Calculated properties

According to r2SCAN+rVV10, P213 RhSi(100) on Pm-3m BaSnO3(100) has a minimum interfacial distance of 1.72 Å and an interface dipole potential of 0.373 eV.

At the r2SCAN+rVV10 level, Fm-3m HoS(100) on P4/nmm LaCuOSe(102) shows a minimum interfacial distance of 2.22 Å and an interface dipole potential of -0.0316 eV.

According to r2SCAN+rVV10, an In(101) (I4/mmm)/TiPtGe(110) (F-43m) stack has a minimum interfacial distance of 2.72 Å and an interface dipole potential of -0.19 eV.

At the r2SCAN+rVV10 level, Pm-3m MgAg(100) on Pna21 MgSiN2(100) shows a minimum interfacial distance of 2.08 Å and an interface dipole potential of -0.00593 eV.